Simulation summary

SOGGA gives kesterite Cu2CdGeSe4 (space group I-4) a R(589 nm) of 26.71 %, a refractive index at 589 nm of 2.914, an imaginary refractive index (589 nm) of 0.764, a refractive index at 193 nm of 1.970 and an imaginary refractive index (193 nm) of 2.043.